With PET-OMAD-S+D3(BJ) (machine-learned potential), we obtain for tungsten disulphide [P63/mmc, no. 194] a conventional cell volume of 99.16 Å³ and a number of atoms in the cell of 6.
With GGA-PBEsol, we obtain for Zn6AgV [P4/mmm, no. 123] a conventional cell volume (Z = 1) of 112.0 Å³.